Simulation summary

* YZrCo2Zn intermetallic (Imm2): r²SCAN+SOC Co orbital moment for magnetization along the b axis 0.048 Bohr magnetons, orbital moment per Co atom (M ∥ c) 0.051 Bohr magnetons
* Ni2RuRh5 intermetallic (I4/mmm): r²SCAN+SOC orbital moment per Ni atom (M ∥ c) 0.052 Bohr magnetons